Calculated properties

Formula & Space group & Method & Result \\
\hline
Y2InSn & P4/mmm & DFT (r2SCAN) & Sn 5s PDOS per atom integrated over occupied states 1.4; mean energy of the filled tin 5s states measured from the Fermi level -7.64 eV; Sn 5p PDOS per atom integrated over occupied states 2.9; mean energy of the filled tin 5p states measured from the Fermi level -2.51 eV \\
Co$_2$HfSc$_2$ & #15 & DFT (r2SCAN) & Sc 3d PDOS per atom integrated over occupied states 1.8; mean energy of the filled scandium 3d states measured from the Fermi level -1.84 eV; Hf 5d PDOS per atom integrated over occupied states 3.3; mean energy of the filled hafnium 5d states measured from the Fermi level -2.04 eV; Co 3d PDOS per atom integrated over occupied states 7.9; mean energy of the filled cobalt 3d states measured from the Fermi level -1.89 eV \\
Ir$_4$Sc$_7$Y$_3$ & #12 & DFT (r2SCAN) & Y 4d PDOS per atom integrated over occupied states 2.0; mean energy of the filled yttrium 4d states measured from the Fermi level -2.00 eV; Sc 3d PDOS per atom integrated over occupied states 1.8; mean energy of the filled scandium 3d states measured from the Fermi level -1.82 eV; Ir 5d PDOS per atom integrated over occupied states 8.2; mean energy of the filled iridium 5d states measured from the Fermi level -2.82 eV \\
PtNi$_2$Ti$_3$ & #10 & DFT (r2SCAN) & Ti 3d PDOS per atom integrated over occupied states 2.9; mean energy of the filled titanium 3d states measured from the Fermi level -2.12 eV; Ni 3d PDOS per atom integrated over occupied states 8.8; mean energy of the filled nickel 3d states measured from the Fermi level -2.39 eV; Pt 5d PDOS per atom integrated over occupied states 8.9; mean energy of the filled platinum 5d states measured from the Fermi level -4.51 eV \\
Sc4TcTl3 & P4/mmm & DFT (r2SCAN) & Tl 6p PDOS per atom integrated over occupied states 2.4; mean energy of the filled thallium 6p states measured from the Fermi level -2.41 eV \\